Calculated properties

Compound  Space group  Case  Theory  Remark  Result  experiment
Sr$_3$MgPtO$_6$  R$\bar{3}$c, No. 167  -  r²SCAN  -  bulk modulus K 119 GPa  -
AgCuCdSnSe2S2  P1  -  HSE  -  E$_f$ -0.48 eV/atom  -
stannous sulfate  Pnma, No. 62  (100)-oriented surface, terminated by O (out of SO) over S (out of SO) and 2 O  r²SCAN+rVV10  -  calculated band gap energy at the crystal face 4.17 eV  -
LiTa$_3$C$_2$S$_2$  R$\bar{3}$m, No. 166  (0001)-oriented surface  r²SCAN  -  work function Φ 1.54 eV  -
Heusler Co$_2$MnGa  -  -1% biaxial strain in the (111) plane  PET-OMat-S (machine-learned potential)  -  lowest zone-center optical phonon frequency (negative if imaginary) 226.6 cm⁻¹  -
Y4ZnSi3  P4/mmm  on the lattice of Y4ZnGa3  HISS  -  calculated band gap E$_g$ 0.00 eV  -
Mo6Mn4CoPd  I4/mmm  -  GGA-PBEsol  -  lowest zone-center optical phonon frequency (negative if imaginary) 93.23 cm⁻¹  -
Rh$_2$PdPt$_3$  P4/mmm, No. 123  -  r²SCAN  -  single-crystal elastic constant C11 399 GPa; single-crystal elastic constant C12 153 GPa; single-crystal elastic constant C13 198 GPa; single-crystal elastic constant C33 322 GPa; single-crystal elastic constant C44 112 GPa; single-crystal elastic constant C66 74.2 GPa  -
AgNb$_{14}$O$_{36}$  Immm, No. 71  -  r²SCAN  -  average volume per atom 14.1 Å³/atom  -
ReBr$_2$Cl$_2$  C2/m, No. 12  -  HSE  -  calculated band gap E$_g$ 2.10 eV  -
Mn$_2$AuI$_8$  C2/m, No. 12  -  r²SCAN+U+rVV10  -  μ_0M_s 0.25 T; DOS spin polarization at E$_F$ 100 %  -
Hf$_2$CuIn  P4/mmm, No. 123  -  PET-OMat-S (machine-learned potential)  without LO-TO splitting  highest optical phonon frequency at Γ 156 cm⁻¹  -
hexagonal bismuth(III) phosphate  P3$_1$21, No. 152  -  r²SCAN  -  ε$_∞$ 3.41; ionic contribution to the dielectric constant 17.4; refraction index 1.85; double refraction 0.090; below-bandgap Fresnel reflectance 0.088; electronic part of the polarisability (α$_{el}$) 9.74 Å³ per formula unit  -
hexagonal Pd$_2$Ge  P$\bar{6}$2m, No. 189  -  rSCAN  -  DOS within ~0.2 eV of E$_F$ 0.237 states/eV per atom  -
Sr2Ga3Al4Ge  P-4m2  -  r²SCAN  -  lightness in the CIE L*a*b* color space 81; redness (a*) 0.00; b* -3; C* 3  -
CaMg$_8$Rh$_4$  C2/m, No. 12  -  GGA-PBEsol  -  DOS within ~0.4 eV of E$_F$ 0.539 states/eV per atom  -
NbVAl$_6$  P4/mmm, No. 123  -  r²SCAN  -  real part ε$_1$ of the complex permittivity for 633 nm light 18; imaginary part of the dielectric function at 633 nm 25  -
ordered Cs$_{1.5}$K$_{0.5}$MoS$_4$  P$\bar{3}$m1, No. 164  -  r²SCAN+rVV10 shifted to the HSE06 gap  -  long-wavelength limit of the optical refractive index n$_∞$ 2.22; ε$_∞$ 4.92; index of refraction n for 589 nm light 2.48; long-wavelength birefringence 0.044; refractive-index anisotropy at 589 nm 0.038; energy at which direct absorption first reaches 1 per micrometre 2.79 eV  -
orthorhombic Ca$_2$SnO$_4$(101) with a tetragonal SnO$_2$(100) overlayer, coincidence cell 2  -  -  r²SCAN+rVV10  -  work of separation W$_{sep}$ 1.39 J/m²; shortest nearest-neighbor distance across the interface 2.06 Å; interfacial dipole energy 2.14 eV  -
Cs$_3$SrMg$_2$Cl$_9$  P$\bar{3}$m1, No. 164  -  r²SCAN+rVV10  -  distance to the convex hull 13 meV atom⁻¹; energy of cohesion 3.77 eV/atom; mass density 3.33 g/cm³  -
ScVFe$_2$  Fm$\bar{3}$m, No. 225  -  r²SCAN  -  magnetic moment 0.40 μB per atom  -
C14H12Ag2N8S2  Aea2  -  r²SCAN+rVV10  -  average electron effective mass 4.20 m_0  -
BaCeP$_2$  R$\bar{3}$m, No. 166  -  r²SCAN+rVV10  -  distance to the convex hull 36 meV atom⁻¹; energy of cohesion 4.87 eV/atom; mass density 4.91 g/cm³  -
Ta2HfVN4  P4mm  on the lattice of Ta2NbVN4  HSE  -  DOS within ~0.2 eV of E$_F$ 0.350 states/eV per atom  -
Cr2O3  R-3c  on the r2SCAN+U structure  G₀W₀@r²SCAN+U with spin-orbit coupling  -  calculated band gap E$_g$ 3.89 eV  band gap 3.5 eV (eskolaite)
orthorhombic Ni$_2$Si(100) with a cubic YSe(100) overlayer  -  -  r²SCAN+rVV10  -  work of separation W$_{sep}$ 2.35 J/m²; shortest nearest-neighbor distance across the interface 2.29 Å; work function difference (YSe minus Ni$_2$Si) -1.74 eV  -
zinc tetraphosphide  P4$_1$2$_1$2, No. 92  -  r²SCAN + SOC  The undoped crystal's own electrons and holes change the coefficient by 10 μV/K or more up to 10¹⁸ per cm³ at 900 K, and the second set's often at heavier doping and lower temperature too. Those values hang on the gap, and on giving electrons and holes the same relaxation time. r2SCAN usually makes a gap too narrow. HSE06 gives these bands a gap of 1.55 eV  a-axis electrical conductivity per relaxation time σ/τ of the undoped material at 600 K 0.00034 ×10¹⁸ per Ω m s; a-axis electrical conductivity per relaxation time σ/τ of the undoped material at 900 K 0.023 ×10¹⁸ per Ω m s; intrinsic σ/τ along c at 600 K 0.00025 ×10¹⁸ per Ω m s; intrinsic σ/τ along c at 900 K 0.015 ×10¹⁸ per Ω m s  -
Ag$_3$OsBr$_2$Cl$_6$  C2/m, No. 12  -  r²SCAN+rVV10  -  E$_f$ -0.61 eV/atom  -
GeSbP  Pm, No. 6  -  r²SCAN+rVV10  -  average volume of germanium atoms by Bader partitioning 18.4 Å3; average volume of antimony atoms by Bader partitioning 32.5 Å3; average volume of phosphorus atoms by Bader partitioning 25.4 Å3  -
NbRh$_3$Zn$_2$  P4/mmm, No. 123  -  r²SCAN  -  density of states at the Fermi level 0.45 per eV per atom  -
Mg2HgCdSe4  I-42m  In on Cd's site  HSE  -  charge-state transition level (+1/0) referenced to the VBM 1.96 eV; charge-state transition level (+1/0) under the CBM 0.02 eV  -
inverse perovskite Sc$_3$InN  -  -3.6% uniaxial strain along [110], other dimensions held  HISS  without LO-TO splitting  highest optical phonon frequency at Γ 539 cm⁻¹  -